δ-Y2Si2O7(2 1 0) in Pnma (O-terminated, with O and O beneath, from the bulk band edges) was studied in DFT-r2SCAN, where its surface EA equals 2.09 eV.
Pd3PtS4(1 0 1) in P4_2/m (Pd-terminated, with 2 S beneath, from the bulk band edges) was studied in DFT-r2SCAN, where its surface EA equals 5.38 eV.
The (11-20) surface plane of Pr3WO6(BO3) in P6_3 (Pr-terminated, with Pr and 2 O beneath, from the bulk band edges) was studied in DFT-r2SCAN (remark: 4f levels left out), where its surface EA equals 1.48 eV.